With r2SCAN meta-GGA, we obtain for CoPd12Sn3 (P4/mmm) a site moments (Co) of 2.39 μB.